With r2SCAN+rVV10, we obtain for the hexagonal V$_2$AlC (0001)/hexagonal BN (0001) interface a closest atomic contact across the interface of 2.28 Å and an interface dipole Δ of 1.95 eV.
With r2SCAN+rVV10, we obtain for P63/mmc Os(10-11) on Cm ScAl3N4(010) [wurtzite (11-20)] a closest atomic contact across the interface of 2.07 Å and an interface dipole Δ of 1.71 eV.
Calculations on the hexagonal NbAu$_2$ (10-10)/orthorhombic GdAlO$_3$ (110) interface with r2SCAN+rVV10 yield a closest atomic contact across the interface of 2.13 Å and an interface dipole Δ of 1.26 eV.
With r2SCAN+rVV10, we obtain for the cubic Nb (100)/tetragonal SnO (001) interface a closest atomic contact across the interface of 2.81 Å and an interface dipole Δ of -0.368 eV.